Compound & Symmetry & System & Method & Result \\
\hline
CeHfF7 & P2_1 & - & r²SCAN+rVV10 & bulk elastic modulus 28 GPa \\
La2Ni4RhGe3 & P-4m2 & - & DFT (r2SCAN) & bulk elastic modulus 127 GPa \\
monoclinic Ga2O3 & - & Be substituting for Ga adjacent to Li substituting for Ga & DFT (r2SCAN) & ε(0/1-) − Ev 0.57 eV; ε(1-/2-) − Ev 0.88 eV; ε(2-/3-) − Ev 1.52 eV \\
Cs3CuCd2Cl9 & P-3m1 & - & r²SCAN+rVV10 & saturation magnetization 0.029 T; spin polarization of the density of states at the Fermi level -100 % \\
CaYMnZrO6 & Cc & - & hybrid DFT (HSE06) & theoretical minimum vertical gap between the valence and conduction bands 1.18 eV \\
Hf3PtC & Cmcm & - & DFT (r2SCAN) & Bader partial charge averaged over Hf sites 1.57 e; Bader partial charge averaged over Pt sites -2.44 e; Bader partial charge averaged over C sites -2.28 e \\
La3GaO6 & Cmc21 & N on O's site, site 4a at 0 0.45 0.7 & r²SCAN with HSE06 band edges & ZPL energy for electron capture by the 0 charge state 3.13 eV; E_rel (e⁻ capture at q = 0) 0.99 eV; mean energy of the phonons coupled to electron capture by a center of charge 0 45 meV; lower bound on the HR factor for electron capture at charge 0 21.7; emission maximum assuming radiative electron capture by a center of charge 0 2.14 eV \\
Nb2AsP & Pc & +3.6% shear strain between [100] and [010] & DFT (PBEsol) & lowest zone-centre optic mode frequency (negative when imaginary) 136.8 cm-1 \\
CaNi3AgB & P6/mmm & - & DFT (r2SCAN) & G-modulus 56.4 GPa; E 147 GPa; Poisson ratio 0.31; theoretical density 6.84 g/cm^3; B 126 GPa; universal anisotropic index 0.34 \\
ZrRuAl & Pnma & - & DFT (r2SCAN) & optical dielectric constant (real part, 633 nm) 2.2; imaginary part of the dielectric constant at a wavelength of 633 nm 23 \\
ScGaO3 & C2/m & temperature: 300 & Boltzmann equation in PET-MAD, on a structure that the potential relaxed and DFT didn't & average lattice thermal conductivity at 300 K from the Boltzmann transport equation with a machine-learned potential 19.53 W/mK; lattice thermal conductivity along the most conductive direction at 300 K from the Boltzmann transport equation with a machine-learned potential 28.75 W/mK; lattice thermal conductivity along the least conductive direction at 300 K (BTE, machine-learned potential) 13.36 W/mK; lattice thermal conductivity anisotropy ratio κ_max/κ_min at 300 K (BTE, machine-learned potential) 2.15; mean lattice contribution to the thermal conductivity at 300 K with all elements monoisotopic (Boltzmann equation, machine-learnt potential) 19.71 W/mK; average fractional linewidth Γ/ω at T = 300 K from the phonon BTE with an ML potential 1.08 % \\
Rh2Sn & Pnma & (210)-oriented surface, top layer RhSn, then Rh & DFT (r2SCAN) & E_surf 1.48 J m⁻² \\
BaLaAu2Sb2 & P6_3/mmc & - & r²SCAN+rVV10 & mean imaginary part of the interband dielectric function from 800 to 2500 nm 9.6 \\
Pt5ZnGa2 & Cmmm & - & DFT (r2SCAN) & volume 14.7 Å³ per atom \\
CaNb3O6 & Immm & - & DFT (r2SCAN) & rms displacement of Ca along the a axis at 298 K 0.067 angstrom; b-axis RMS displacement of Ca at 298 K 0.099 angstrom; u_rms of Ca along c at 298 K 0.073 angstrom; rms displacement of Nb along the a axis at 298 K 0.059 angstrom; b-axis RMS displacement of Nb at 298 K 0.053 angstrom; u_rms of Nb along c at 298 K 0.054 angstrom \\
BaNiMo2O8 & R-3 & at 600 kelvin & r²SCAN+U & cubic anharmonic force as a percentage of the harmonic force at classical thermal displacements 21; four-phonon share of heat-carrying phonon scattering in per cent 24; coherence contribution to lattice thermal conductivity in percent 42 \\